Formula, Space group, Case, Method, Remark, Result
Be3PoTe2, "I-4m2, No. 119", temperature: 300, "Boltzmann equation in PET-MAD, on a structure that the potential relaxed and DFT didn't", -, "MLIP-BTE fraction of phonon thermal conductivity arising from intermode tunneling at 300 K 0.22 %; relative contribution of four-phonon processes to the scattering of heat-carrying modes at 300 K, from the Boltzmann transport equation with a machine-learned potential 11.1 %; phonon mean free path at which the normalized cumulative κL reaches 0.5 (BTE with an MLFF, T = 300 K) 190.3 nm; 300 K lattice thermal conductivity (LTC) along a from the Peierls–Boltzmann equation using a machine-learned potential 43.00 W/m·K; lattice thermal conductivity κb at 300 K from BTE calculations with an ML potential 43.00 W/m·K; MLIP-based BTE lattice thermal conductivity along c at 300 K 26.50 W/m·K"
chalcopyrite AgAlS2, -, -, r²SCAN+rVV10, -, compression modulus 73 GPa
Zr4RuAlN2, "P-6m2, No. 187", -, PET-MAD-S 1.6 (machine-learned potential), -, lowest Γ-point phonon frequency excluding acoustic modes (imaginary reported as negative) 62.85 cm-1
KGa4AlSnP6, "P3m1, No. 156", temperature: 300, DFT-HSE06, -, "lattice thermal conductivity along the most conductive direction at 300 K from the Boltzmann transport equation with HSE06 18.23 W/m·K; average isotopically pure lattice thermal conductivity at 300 K (BTE, HSE06) 13.59 W/m·K; relative contribution of four-phonon processes to the scattering of heat-carrying modes at 300 K, from the Boltzmann transport equation with HSE06 11.6 %; thermal-conductivity-weighted median phonon mean free path at 300 K from HSE06 BTE calculations 56.3 nm; lattice thermal conductivity along the a axis at 300 K from the Boltzmann transport equation with HSE06 18.23 W/m·K; lattice thermal conductivity along the b axis at 300 K from the Boltzmann transport equation with HSE06 18.23 W/m·K"
ZrAl2, "P6/mmm, No. 191", -4.5% [1-100] uniaxial strain, DFT-r2SCAN, doubtful, strain-induced change in total energy 24.20 meV/atom
PdPo7O16, P1, -, DFT-r2SCAN, -, formation enthalpy -0.97 eV/atom
Y2HfCo2, "Immm, No. 71", -, DFT-r2SCAN, -, calculated energy gap including spin-orbit interaction 0.00 eV
MgSnAsP, "I2_12_12_1, No. 24", "O_As, in the growth regime where the defect forms most readily", r²SCAN+rVV10 with HSE06 band edges, -, formation energy in the +1 charge state with the Fermi level at the valence band maximum 2.23 eV; formation energy in the 0 charge state with the Fermi level at the valence band maximum 2.80 eV; formation energy in the -1 charge state with the Fermi level at the valence band maximum 3.71 eV
C30H28N2NiS4, P-1, -, r²SCAN+rVV10, -, cell volume per atom 10.1 Å3/atom
Cu8SiSe6, Pmn21, Al on Si's site, DFT-HSE06, "By its imaginary polar vibration the perfect crystal would distort at 0 K, and these numbers are for the undistorted form", charge-state transition level (0/-) referenced to the VBM 0.03 eV; charge-state transition level (0/-) under the CBM 1.26 eV
Cs2CaHgSb2, "Ibam, No. 72", -, r²SCAN+rVV10, -, first-neighbor distance r(Hg–Sb) 3.01 angstrom; first-neighbor distance r(Ca–Sb) 3.12 angstrom; first-neighbor distance r(Cs–Sb) 3.70 angstrom
K3Si(NO3)F6, "P6_3/mmc, No. 194", -, DFT-r2SCAN, -, potassium 3p occupation number per atom 6.0; centre of gravity of the occupied K 3p states with respect to the top of the valence band -11.31 eV; silicon 3p occupation number per atom 0.6; centre of gravity of the occupied Si 3p states with respect to the top of the valence band -5.90 eV; nitrogen 2p occupation number per atom 1.8; centre of gravity of the occupied N 2p states with respect to the top of the valence band -7.53 eV
C10H6CaN4O4, I41/amd, -, r²SCAN+rVV10, -, ⟨q_Bader⟩(Ca) 1.66 e; ⟨q_Bader⟩(C) 0.80 e; ⟨q_Bader⟩(O) -1.28 e; ⟨q_Bader⟩(N) -1.31 e; ⟨q_Bader⟩(H) 0.11 e
V4CP2N, "P-3m1, No. 164", -, DFT-PBEsol, -, compression modulus 246 GPa
RbTlBr3, "R-3, No. 148", "Sn_Tl (site 1 of 2), 1 of 6 replaced", DFT (LDA), doubtful: it includes the strain energy of another functional's geometry, ΔE_sub -0.47 eV
Hf3Fe2Au, "P4/mmm, No. 123", -, DFT-r2SCAN, -, Hf 5d projected DOS at the Fermi level (states/eV per Hf atom) 0.51; Fe 3d projected DOS at the Fermi level (states/eV per Fe atom) 0.46; Au 5d projected DOS at the Fermi level (states/eV per Au atom) 0.13